{"formula": "La2CuSe", "sg": "Cmcm", "xc": "r²SCAN+rVV10", "conventional cell volume (16 atoms) [Å³]": 432.0}